Computed values

1. HfZr2Au (space group P4/mmm): DFT-r2SCAN unit-cell volume (4 atoms) 85.16 Å³
2. AlInGaBSb₃As (space group Pm, no. 6): PET-MAD-S 1.6 (machine-learned potential) unit-cell volume (Z = 1) 206.6 Å³
3. Y₂TlTe (space group Cmcm, no. 63): r2SCANh unit-cell volume (Z = 4) 458.7 Å³
4. BN (space group P-6m2): r2SCAN+rVV10 unit-cell volume 34.96 Å³, number of atoms in the cell 4, volume per atom 8.740 Å³